{"compound": "orthorhombic Pd₂PtAg₅", "space_group": "Pbam", "method": "r²SCAN", "unscreened intraband plasma energy [eV]": 5.14, "minimum unscreened plasma energy over polarizations [eV]": 4.74, "negative of the ratio of the real to the imaginary part of the permittivity at 633 nm": 0.51, "solar-weighted absorptance of an optically thick sample [%]": 34, "light transmittance τ_v of a 10 nm layer [%]": 33, "spectral width of the hyperbolic regime [eV]": 0.00}
{"compound": "orthorhombic La₃BiTe₂", "space_group": "Immm", "method": "r²SCAN+rVV10", "unscreened intraband plasma energy [eV]": 4.15, "minimum unscreened plasma energy over polarizations [eV]": 3.96, "first (lowest) plasmon energy [eV]": 10.45, "solar-weighted absorptance of an optically thick sample [%]": 61, "light transmittance τ_v of a 10 nm layer [%]": 56, "spectral width of the hyperbolic regime [eV]": 0.00}
{"compound": "tetragonal NiPd₂Zn", "space_group": "I4/mmm", "method": "r²SCAN", "unscreened intraband plasma energy [eV]": 5.50, "minimum unscreened plasma energy over polarizations [eV]": 5.21, "negative of the ratio of the real to the imaginary part of the permittivity at 633 nm": 0.18, "solar-weighted absorptance of an optically thick sample [%]": 36, "light transmittance τ_v of a 10 nm layer [%]": 18, "spectral width of the hyperbolic regime [eV]": 0.00}
{"compound": "Ni5Pt4Au", "space_group": "P4/mmm", "method": "r²SCAN", "unscreened intraband plasma energy [eV]": 6.16, "minimum unscreened plasma energy over polarizations [eV]": 5.35, "negative of the ratio of the real to the imaginary part of the permittivity at 633 nm": 0.76, "solar-weighted absorptance of an optically thick sample [%]": 27, "light transmittance τ_v of a 10 nm layer [%]": 21, "spectral width of the hyperbolic regime [eV]": 0.00}
{"compound": "BaRu2Al9", "space_group": "P6/mmm", "method": "r²SCAN", "unscreened intraband plasma energy [eV]": 3.73, "minimum unscreened plasma energy over polarizations [eV]": 3.21, "first (lowest) plasmon energy [eV]": 13.70, "solar-weighted absorptance of an optically thick sample [%]": 48, "light transmittance τ_v of a 10 nm layer [%]": 21, "spectral width of the hyperbolic regime [eV]": 0.00}
{"compound": "orthorhombic LaMgAuAl₂", "space_group": "Imm2", "method": "r²SCAN", "unscreened intraband plasma energy [eV]": 4.39, "minimum unscreened plasma energy over polarizations [eV]": 4.22, "first (lowest) plasmon energy [eV]": 12.01, "negative of the ratio of the real to the imaginary part of the permittivity at 633 nm": 0.26, "solar-weighted absorptance of an optically thick sample [%]": 40, "light transmittance τ_v of a 10 nm layer [%]": 24}
{"compound": "NaCl-type erbium antimonide", "method": "r²SCAN+rVV10", "unscreened intraband plasma energy [eV]": 2.44, "first (lowest) plasmon energy [eV]": 15.57, "solar-weighted absorptance of an optically thick sample [%]": 60, "light transmittance τ_v of a 10 nm layer [%]": 35, "average interband contribution to Im(ε) in the 800–2500 nm range": 8.4}
{"compound": "cubic TaNbMoCr", "space_group": "F4̄3m", "method": "r²SCAN", "unscreened intraband plasma energy [eV]": 6.22, "first (lowest) plasmon energy [eV]": 10.94, "solar-weighted absorptance of an optically thick sample [%]": 37, "light transmittance τ_v of a 10 nm layer [%]": 17, "average interband contribution to Im(ε) in the 800–2500 nm range": 40}
{"compound": "monoclinic Cs₄RbAu₂H", "space_group": "C2/m", "method": "r²SCAN", "unscreened intraband plasma energy [eV]": 1.82, "minimum unscreened plasma energy over polarizations [eV]": 1.39, "solar-weighted absorptance of an optically thick sample [%]": 78, "light transmittance τ_v of a 10 nm layer [%]": 88, "spectral width of the hyperbolic regime [eV]": 0.00, "average interband contribution to Im(ε) in the 800–2500 nm range": 5.7}
{"compound": "orthorhombic LaCu₆Al₆", "space_group": "Immm", "method": "r²SCAN", "unscreened intraband plasma energy [eV]": 5.33, "minimum unscreened plasma energy over polarizations [eV]": 4.74, "first (lowest) plasmon energy [eV]": 14.82, "solar-weighted absorptance of an optically thick sample [%]": 36, "light transmittance τ_v of a 10 nm layer [%]": 17, "spectral width of the hyperbolic regime [eV]": 0.00}
{"compound": "Fe2Ni5Cu", "space_group": "I4/mmm", "method": "r²SCAN", "unscreened intraband plasma energy [eV]": 6.36, "first (lowest) plasmon energy [eV]": 11.33, "negative of the ratio of the real to the imaginary part of the permittivity at 633 nm": 0.30, "solar-weighted absorptance of an optically thick sample [%]": 32, "light transmittance τ_v of a 10 nm layer [%]": 16, "spectral width of the hyperbolic regime [eV]": 0.00}
{"compound": "monoclinic Ag₅SeF₂", "space_group": "Cm", "method": "r²SCAN", "unscreened intraband plasma energy [eV]": 2.75, "minimum unscreened plasma energy over polarizations [eV]": 1.97, "first (lowest) plasmon energy [eV]": 0.95, "interband absorption onset energy [eV]": 1.05, "width of the transparent region above the plasmon frequency [eV]": 0.11, "solar-weighted absorptance of an optically thick sample [%]": 66}
{"compound": "spinel CuCo₂Se₄", "space_group": "Fd3̄m", "method": "r²SCAN", "unscreened intraband plasma energy [eV]": 2.69, "first (lowest) plasmon energy [eV]": 4.59, "width of the transparent region above the plasmon frequency [eV]": 0.00, "solar-weighted absorptance of an optically thick sample [%]": 54, "light transmittance τ_v of a 10 nm layer [%]": 28, "average interband contribution to Im(ε) in the 800–2500 nm range": 18}
{"compound": "cubic ScTaRu₂", "space_group": "Fm3̄m", "method": "r²SCAN", "unscreened intraband plasma energy [eV]": 2.69, "first (lowest) plasmon energy [eV]": 10.70, "solar-weighted absorptance of an optically thick sample [%]": 45, "light transmittance τ_v of a 10 nm layer [%]": 19, "average interband contribution to Im(ε) in the 800–2500 nm range": 36}
{"compound": "tetragonal Ca₂Cu₄AuGe₃", "space_group": "P4̄m2", "method": "r²SCAN", "unscreened intraband plasma energy [eV]": 5.14, "minimum unscreened plasma energy over polarizations [eV]": 3.69, "first (lowest) plasmon energy [eV]": 13.79, "negative of the ratio of the real to the imaginary part of the permittivity at 633 nm": 0.89, "solar-weighted absorptance of an optically thick sample [%]": 34, "light transmittance τ_v of a 10 nm layer [%]": 40}
{"compound": "AgPd6Se8", "space_group": "R-3", "method": "r²SCAN", "unscreened intraband plasma energy [eV]": 2.20, "minimum unscreened plasma energy over polarizations [eV]": 2.07, "first (lowest) plasmon energy [eV]": 18.42, "negative of the ratio of the real to the imaginary part of the permittivity at 633 nm": 0.07, "solar-weighted absorptance of an optically thick sample [%]": 45, "light transmittance τ_v of a 10 nm layer [%]": 28}